Simulation summary

## KAsSeS (P1)
HSE06 results
computed least direct gap: 1.99 eV

## AlTiTaO₆ (P2)
r²SCAN results
computed least direct gap: 2.84 eV

## Tl₂CuNbSe₄ (C2)
HSE06 results
computed least direct gap: 2.38 eV
density: 6.15 g/cm³
energy above competing phases: 18 meV/atom

## CoV2O5F2 (Pnc2)
r2SCAN+U results
computed least direct gap: 1.39 eV

## cubic tricopper nitride
HSE06 results
computed least direct gap: 1.61 eV
experiment: Cu3N (Pm-3m): smallest direct gap 1.9 eV (direct Tauc gap, N-rich film sputtered in N2+Ar at 5.0 Pa, surface oxidised, transmission)

## sulvanite-type copper niobium sulfide
HSE06 results
computed least direct gap: 3.16 eV
density: 3.97 g/cm³
energy above competing phases: -100 meV/atom

## NbOsSb (F4̄3m)
HSE06 results
computed least direct gap: 2.25 eV

## KAg₃O₂ (Ibam)
HSE06 results
computed least direct gap: 1.75 eV

## cadmium(II) telluride
r2SCAN+rVV10 results
computed least direct gap: 1.17 eV
experiment: band gap 1.5 eV (bulk)

## K2LiYP2 (P-4m2)
r2SCANh results
computed least direct gap: 2.97 eV
density: 2.43 g/cm³

## NaY₂InSe₄ (C2/m)
HSE06 results
computed least direct gap: 1.93 eV

## Zn₂Se₄O₉ (C2)
r2SCAN+rVV10 results
computed least direct gap: 2.04 eV

## platinum(IV) fluoride (Cmce)
HSE06 results
computed least direct gap: 1.94 eV

## Rb₂IrInH₆ (Fm3̄m)
HSE06 results
computed least direct gap: 1.86 eV

## RbAg₂AsS₄ (I4̄2m)
HSE06 results
computed least direct gap: 2.25 eV

## antimony selenide iodide (R3̄m)
HSE06 results
computed least direct gap: 1.31 eV

## CaMgZnP₂ (P3m1)
HSE06 results
computed least direct gap: 2.23 eV
density: 3.13 g/cm³
energy above competing phases: 0 meV/atom

## ZnGeF6 (R-3)
HSE06 results
computed least direct gap: 7.31 eV

## AuScO₂ (R3̄m)
HSE06 results
computed least direct gap: 2.91 eV

## TlI (Fm-3m)
HSEsol results
computed least direct gap: 2.44 eV
computed band gap with spin-orbit coupling: 2.09 eV
density: 6.60 g/cm³
energy above competing phases: -151 meV/atom
experiment: TlI (Cmcm): band gap 2.79 eV, band gap 2.8 eV; TlI (α): density 7.07 g/cm³

## orthorhombic barium diiodide
GGA-PBE results
computed least direct gap: 3.53 eV

## Na₂Mg(CO₃)₂ (R3̄m)
HSE06 results
computed least direct gap: 5.51 eV

## Pb₂VO₃F₂ (I4mm)
r2SCAN+rVV10 results
computed least direct gap: 1.29 eV

## Na2S (P63/mmc)
HSE06 results
computed least direct gap: 2.75 eV